1. Ru2CrGa (P4/mmm), 99Ru Mössbauer spectrum: r²SCAN isomeric shift of ruthenium referred to Ru metal -0.26 mm/s
2. β-Ga2Se3, structure relaxed at the r²SCAN level: PBE0 computed energy gap 2.8 eV; vs measured: band gap 1.96 eV (β, 300 K, indirect, electroabsorption)